DFT results

When VRhIrZn (space group Pmm2) is calculated with r2SCAN+SOC, the magnetization due to electron spin is 0.20 T.

When Ca3Mn2Si4O14 (space group C2/c) is calculated with r2SCAN+SOC, the magnetization due to electron spin is 0.34 T.